Computed values

When the (001) surface of MgCdSn2As4 (I-4) is calculated with r²SCAN, the surface energy γ is 0.70 J/m2. We ran r²SCAN on orthorhombic Ba1 Pd3 Sb4(011) surface (No. 63) and found that its surface energy γ is 0.50 J/m2. When hexagonal Cu2 Ga3 La1(10-10) surface (No. 191) is calculated with r²SCAN, the surface energy γ is 0.99 J/m2. When tetragonal Ag2 Ba1 S4 Si1(100) surface (No. 121) is calculated with r²SCAN, the surface energy γ is 0.38 J/m2. We ran r2SCAN+rVV10 on monoclinic NaH<sub>2</sub>AsO<sub>4</sub>·H<sub>2</sub>O(10-1) surface (No. 11) (O termination above H and H) and found that its surface energy γ is 0.35 J/m2. We ran PET-OMAD-S+D3(BJ) (machine-learned potential) on the (100) surface of CdHg2SeTe2 (Cmc21) (6.7 Å film) and found that its surface energy γ is 0.37 J/m2. When the (40-1) surface of Bi2Se3 (C2/m) (ending in Se over Bi, Se, Bi and Se) is calculated with r2SCAN+rVV10, the surface energy γ is 0.30 J/m2. We ran r²SCAN on HT-clinoenstatite MgSiO<sub>3</sub>(010) surface (a half-occupied layer of O termination above Mg) and found that its surface energy γ is 1.27 J/m2. When the (10-1) surface of Co2GeSi (P21) (no spin) is calculated with r²SCAN, the surface energy γ is 1.69 J/m2. We ran r²SCAN on tetragonal Ga2 La1 Ni1 Ru1(100) surface (No. 129) (4.3 Å thick layer) and found that its surface energy γ is 1.12 J/m2. When the (111) surface of La8Ir24Ga15As (Cmm2) is calculated with r²SCAN, the surface energy γ is 1.68 J/m2. When monoclinic Cd1 O6 Pb2 Te1(101) surface (No. 14) is calculated with r2SCAN+rVV10, the surface energy γ is 0.87 J/m2. We ran r²SCAN on monoclinic P2 S6 Sr2(010) surface (No. 14) and found that its surface energy γ is 0.38 J/m2. We ran r²SCAN on rhombohedral N2 Ti4 Zn1(0001) surface (No. 166) and found that its surface energy γ is 1.91 J/m2. When tetragonal Ga1 Sc2 Si2(221) surface (No. 127) is calculated with r²SCAN, the surface energy γ is 1.23 J/m2. When the (110) surface of NbRh2Al3 (P4/mmm) (8.3 Å film) is calculated with MS-PBEl (remark: doubtful: it includes the strain energy of another functional's geometry), the surface energy γ is 2.07 J/m2. We ran HSE on the (100) surface of LuZnSn2 (P4/nmm) (4.3 Å film) (remark: doubtful: it includes the strain energy of another functional's geometry) and found that its surface energy γ is 0.76 J/m2. We ran LDA on tetragonal Fe1 Mn1 Si2 Y1(100) surface (No. 119) (3.8 Å thick layer) (remark: doubtful: it includes the strain energy of another functional's geometry) and found that its surface energy γ is 2.48 J/m2. We ran HSE on the (010) surface of IrNi5 (Cm) (3.8 Å film) (remark: doubtful: it includes the strain energy of another functional's geometry) and found that its surface energy γ is 1.89 J/m2. When the (101) surface of MgGa2SiN4 (I-42m) is calculated with r²SCAN, the surface energy γ is 2.61 J/m2. We ran r²SCAN on the (20-1) surface of RuRh16Pt7 (Cm) and found that its surface energy γ is 2.46 J/m2. When tetragonal Ag2 Mg1 O4(103) surface (No. 141) is calculated with r2SCAN+U+rVV10, the surface energy γ is 1.07 J/m2. When monoclinic Ag1 Sb1 Te2(010) surface (No. 12) (6.5 Å thick layer) is calculated with PET-OMat-S (machine-learned potential), the surface energy γ is 0.37 J/m2. When monoclinic As1 Cl5 Rb2(010) surface (No. 14) is calculated with r2SCAN+rVV10, the surface energy γ is 0.19 J/m2. We ran r²SCAN on monoclinic Pd7 Se2(10-4) surface (No. 14) and found that its surface energy γ is 0.93 J/m2. We ran HSE on orthorhombic Ge2 Zn2 Zr1(001) surface (No. 63) (7.6 Å thick layer) (remark: doubtful: it includes the strain energy of another functional's geometry) and found that its surface energy γ is 1.30 J/m2. We ran r²SCAN on tetragonal Cd1 In2 P4 Si1(110) surface (No. 121) and found that its surface energy γ is 0.77 J/m2. We ran r²SCAN on the (112) surface of Mn3Pt (I4/mmm) (ending in Mn3Pt over Mn3Pt) and found that its surface energy γ is 1.71 J/m2. When triclinic Bi1 Ni1 O3(-112) surface (No. 2) (a half-occupied layer of O termination above a half-occupied layer of O, 2 O and O) is calculated with r2SCAN+U, the surface energy γ is 1.06 J/m2. We ran r²SCAN on the (30-1) surface of Mn5PdPt4 (C2/m) and found that its surface energy γ is 2.00 J/m2. When the (310) surface of CsLiGa2Se2Cl4 (P1) is calculated with r²SCAN (remark: perhaps lowered by a distortion), the surface energy γ is 0.17 J/m2. We ran r2SCAN+rVV10+SOC on the (10-10) surface of HfPdSi (P-62m) (13.2 Å film) (remark: doubtful: it includes the strain energy of another functional's geometry) and found that its surface energy γ is 2.32 J/m2.